Crystal; Symmetry; System; Functional; Remark; Result
VZn3; P4/mmm; -; r2SCAN; -; "position of the reflectivity dip 400 nm; minimum reflectance of the dip 43 %"
potassium nitrate (KNO3); R3m; -0.5% (10-10) biaxial strain; r²SCAN+D3(BJ); -; me* 2.90 m_e
Hf-In-Al compound Hf6In2Al; P-62m; -; r2SCAN; -; "Re(ε) at 633 nm -1.2; absorptive part ε2 of the complex permittivity for 633 nm light 18"
CNS2Ti4; P-3m1; -; r2SCAN; -; "elastic modulus c11 343 GPa; elastic modulus c12 102 GPa; elastic modulus c13 111 GPa; elastic modulus c33 372 GPa; elastic modulus c44 152 GPa; elastic modulus c14 -3.2 GPa"
KNd(SO4)2·H2O; P21/c; vacant O site (Va_O), 4e Wyckoff site, (x, y, z) = (0.3, 0.54, 0.53); r²SCAN with HSE06 band edges; 4f levels left out; "(0/2-) CTL above the VBM 5.52 eV; (0/2-) CTL below the CBM 2.01 eV"
Au4CaSrY2Zn4; C2/m; +1.2% (001) biaxial strain; r2SCAN; without LO-TO splitting; highest optical phonon frequency at Γ 183 cm-1
K2Se4SiZn; Fddd; -; r²SCAN+rVV10 shifted to the HSE06 gap; -; "refractive index along the a axis at 589 nm 2.30; refractive index along the b axis at 589 nm 2.17; refractive index for 589 nm light polarised parallel to the c-axis 2.20"
Ti-V-Ru compound Ti6VRu5; Immm; -; r2SCAN; -; "n(Ti 3d) per atom summed over filled states 2.8; occupied Ti 3d band centre relative to EF -2.46 eV; n(V 3d) per atom summed over filled states 3.9; occupied V 3d band centre relative to EF -1.80 eV; n(Ru 4d) per atom summed over filled states 7.4; occupied Ru 4d band centre relative to EF -2.94 eV"
ErFS; P4/nmm; -; r2SCAN; -; "n(Er 5d) per atom summed over filled states 1.5; Er 5d-band center vs. VBM (occupied states) -4.07 eV; n(S 3p) per atom summed over filled states 4.7; S 3p-band center vs. VBM (occupied states) -1.95 eV; n(F 2p) per atom summed over filled states 5.6; F 2p-band center vs. VBM (occupied states) -6.10 eV"
ilmenite magnesium titanate; -; Cl-for-O substitution (Cl_O), in the growth regime where the defect forms most readily; r²SCAN with HSE06 band edges; further charges may be stable; "formation energy in the +1 charge state with the Fermi level at the valence band maximum -1.89 eV; formation energy in the 0 charge state with the Fermi level at the valence band maximum 2.16 eV"
B2Ba2NiO6; R-3m; -; r²SCAN+U; -; "E_above_hull 5 meV atom⁻¹; volumetric mass density 5.51 g/cm³"
CuInSnS4; Imma; -; HSE06; -; "high-frequency dielectric constant 7.43; n 2.73; double refraction 0.027; reflectance R (hν < Eg) 0.215; electronic polarizability αe 23.7 Å³ per formula unit"